Calculated properties

According to GGA-PBEsol, ordered Ge₀.₅Sn₂.₅N₄ (F-43m) has a unit cell volume (56 atoms) of 708.9 Å³.

According to GGA-PBEsol, Cr3TcB8 (Pm) has a unit cell volume of 95.16 Å³ and a number of formula units Z of 1.

According to r²SCAN, Al1 Co3 Mn5 Nb3 (P3m1) has a conventional cell volume (Z = 1) of 149.0 Å³ and a volume per atom of 12.42 Å³.

At the r²SCAN level, ordered Ta₀.₇₅Nb₀.₂₅Mo (P4/mmm) shows a conventional cell volume of 133.4 Å³ and a number of atoms in the cell of 8.